{"compound": "B₂Mo₂Ta", "space_group": "#127", "method": "PBEsol", "cell volume [Å³]": 116.0, "number of formula units Z": 2, "volume per atom [Å³]": 11.60}
{"compound": "BaF₄Sr", "space_group": "#123", "method": "r2SCAN", "cell volume (6 atoms) [Å³]": 108.6}
{"compound": "SeTeW", "space_group": "#164", "method": "PBE+D3(BJ)", "cell volume (Z = 2) [Å³]": 132.0}
{"compound": "PtCo3Ge2Si2", "space_group": "Pm", "method": "PET-OMat-S (machine-learned potential)", "cell volume [Å³]": 107.5, "number of atoms in the cell": 8, "volume per atom [Å³]": 13.44}
{"compound": "KPZn", "space_group": "#187", "method": "r2SCAN", "cell volume (Z = 1) [Å³]": 72.78, "volume per atom [Å³]": 24.26}
{"compound": "CdO₃₆Sn₂₃", "space_group": "#1", "method": "rev-vdW-DF2", "cell volume (60 atoms) [Å³]": 1033}
{"compound": "orthorhombic tin(II) fluoride", "method": "r²SCAN+rVV10", "cell volume [Å³]": 204.1, "number of atoms in the cell": 12}
{"compound": "CaSr₂", "space_group": "#139", "method": "PET-MAD-S 1.6 (machine-learned potential)", "cell volume (6 atoms) [Å³]": 312.6}
{"compound": "HfO₄V", "space_group": "#115", "method": "PBEsol", "cell volume [Å³]": 59.67, "number of atoms in the cell": 6}
{"compound": "C15 LaRu₂", "method": "r2SCAN", "cell volume (Z = 8) [Å³]": 454.6, "volume per atom [Å³]": 18.94}
{"compound": "AgO₁₂Pd₇", "space_group": "#10", "method": "r2SCAN", "cell volume [Å³]": 227.8, "number of formula units Z": 1}
{"compound": "Ta₃W", "space_group": "#65", "method": "PET-MAD-S 1.6 (machine-learned potential)", "cell volume (Z = 2) [Å³]": 139.9}
{"compound": "Sc2AlN3", "space_group": "P-3m1", "method": "PBE", "cell volume (12 atoms) [Å³]": 126.2, "volume per atom [Å³]": 10.51}
{"compound": "ScCrMo4", "space_group": "C2/m", "method": "PET-OMat-S (machine-learned potential)", "cell volume [Å³]": 188.8, "number of atoms in the cell": 12, "volume per atom [Å³]": 15.73}
{"compound": "AsPSb₂Si₂Zn₂", "space_group": "#1", "method": "HSE06", "cell volume (8 atoms) [Å³]": 189.9}
{"compound": "Ba₂PtZn", "space_group": "#160", "method": "optB86b-vdW", "cell volume (hexagonal axes, 12 atoms) [Å³]": 431.3, "volume per atom [Å³]": 35.94}